Computed values

DFT-PBEsol gives Zr4N (space group Cmce, No. 64) a total spin moment per formula unit of 0.00 μB.